{"formula": "yuanjiangite (AuSn)", "case": "-0.5% [11-20] uniaxial strain", "xc": "SOGGA", "remark": "doubtful: the k-mesh, or the interpolation on it, may be too coarse", "lowest optical phonon at the zone centre (negative if imaginary) [cm⁻¹]": 56.03}
{"formula": "C16H13FN2O2", "sg": "P-1", "xc": "r²SCAN+rVV10 shifted to the HSE06 gap", "onset of direct absorption at 1 per μm [eV]": 3.57, "theoretical onset above band gap [eV]": 0.10, "onset of direct absorption at 10 per μm [eV]": 4.44, "direct absorption at 589 nm [per μm]": 0.00, "efficiency of an ideal solar cell 0.5 μm thick by direct absorption [%]": 1.0}
{"formula": "1L-PtSe2/1L-ZnPS3", "xc": "r²SCAN+rVV10 with HSE06 band edges", "electron barrier from the lower sheet into the upper [eV]": -0.711}
{"formula": "GeIr2Se5", "sg": "P2/m, #10", "case": "hole-type charge carriers", "xc": "HSE06 + spin-orbit coupling", "Seebeck coefficient at 600 K (doping 1e+18 per cm³) [μV/K]": 720, "Seebeck coefficient at 600 K (doping 1e+19 per cm³) [μV/K]": 521, "Seebeck coefficient at 600 K (doping 1e+20 per cm³) [μV/K]": 324, "Seebeck coefficient at 600 K (doping 1e+21 per cm³) [μV/K]": 134}
{"formula": "melt-quenched amorphous AlN", "case": "molybdenum substitutional on aluminum, average over sites", "xc": "DFT-HSE06", "remark": "this method failed its lab check in oxides; a learned potential made the glass", "transition level above valence band (+3/+2) [eV]": 0.26, "transition level below conduction band (+3/+2) [eV]": 3.26, "transition level above valence band (+2/+1) [eV]": 1.11, "transition level below conduction band (+2/+1) [eV]": 2.41, "transition level above valence band (+1/0) [eV]": 2.15, "transition level below conduction band (+1/0) [eV]": 1.37}
{"formula": "ordered ZnS0.25Te0.75", "sg": "Amm2, #38", "case": "neutral tellurium self-interstitial, 32-atom supercell", "xc": "GW (G0W0 from PBEsol)", "theoretical widest gap near the Fermi level [eV]": 1.619, "theoretical gap between filled and empty levels [eV]": 1.619}
{"formula": "LaNi6Ga4", "sg": "P-6m2, #187", "xc": "DFT-r2SCAN", "states at the Fermi level per eV per atom of its element (La 5d)": 0.64, "states at the Fermi level per eV per atom of its element (La 4f)": 0.065, "states at the Fermi level per eV per atom of its element (Ni 3d)": 0.66, "states at the Fermi level per eV per atom of its element (Ga 4s)": 0.059, "states at the Fermi level per eV per atom of its element (Ga 4p)": 0.38}
{"formula": "Ag15Nb2V3S20", "sg": "P-42m, #111", "xc": "r²SCAN+rVV10", "formation energy [eV per atom]": -0.5}
{"formula": "Nb on InGaAs2(110)", "xc": "DFT-r2SCAN", "interface energy [J/m²]": 0.248}
{"formula": "Mg14NiVO16", "sg": "P4/mmm", "case": "at 600 K", "xc": "r²SCAN+U", "cubic forces at classical thermal displacements percent of harmonic": 18, "four phonon percent of heat carrying phonons scattering": 9}
{"formula": "NaDyO2", "sg": "I4_1/amd, #141", "xc": "DFT-r2SCAN", "nearest neighbours (Dy–O) [Å]": 2.28, "nearest neighbours (Na–O) [Å]": 2.31}
{"formula": "Sr4ZrN4", "sg": "P-1, #2", "xc": "r²SCAN shifted to the HSE06 gap", "theoretical onset above band gap [eV]": 0.73, "onset of direct absorption at 10 per μm [eV]": 3.01, "direct absorption at 589 nm [per μm]": 0.15, "efficiency of an ideal solar cell 0.5 μm thick by direct absorption [%]": 11.3}